DFT results

With r²SCAN+SOC, we obtain for tetragonal ZrPdCu (I4mm, tetragonal) a unit-cell volume (Z = 2) of 97.78 Å³.
Calculations on trigonal Li₆Pb₅Al (P3m1, trigonal) with PET-MAD-S 1.6 (machine-learned potential) yield a volume of the conventional unit cell of 263.2 Å³ and a number of atoms in the cell of 12.
With hybrid DFT (HSE06), we obtain for monoclinic CsTiTe₂ (C2/c, monoclinic) a unit cell volume of 692.8 Å³ and a number of atoms in the cell of 16.
Calculations on trigonal LiRhS₂ (P3̄m1, trigonal) with DFT (r2SCAN) yield a cell volume V of 62.84 Å³ and a number of formula units Z of 1.
Calculations on Sr2Ca2Pb2P2BiSb (Cm) with hybrid DFT (HSE06) yield a unit cell volume of 654.4 Å³, a number of atoms in the cell of 20 and a volume per atom of 32.72 Å³.
Calculations on orthorhombic WIrO₄ (Cmmm, orthorhombic) with PW91 yield a unit cell volume of 135.1 Å³ and a number of atoms in the cell of 12.
Calculations on C16H10AuN6NaS6 (P21/c) with r²SCAN+rVV10 yield a cell volume (Z = 2) of 1054 Å³.
With DFT (PBEsol), we obtain for Ag2Bi2TeSCl4 (Amm2) a unit cell volume of 509.9 Å³, a number of atoms in the cell of 20 and a volume per atom of 25.50 Å³.
Calculations on cubic Ba₂TiMoO₆ (Fm3̄m, cubic) with PET-OMat-S (machine-learned potential) yield a conventional cell volume of 545.1 Å³, a number of formula units Z of 4 and a volume per atom of 13.63 Å³.
Calculations on tetragonal HfAg₃ (P4/nmm, tetragonal) with DFT (PBEsol) yield a cell volume V of 143.1 Å³ and a number of formula units Z of 2.
Calculations on wurtzite GaP (P63mc) with PET-MAD-S 1.6 (machine-learned potential) yield a conventional cell volume of 80.96 Å³, a number of formula units Z of 2 and a volume per atom of 20.24 Å³.
Calculations on TaNbC2 (Pmm2) with DFT (PBEsol) yield a cell volume of 45.37 Å³ and a number of formula units Z of 1.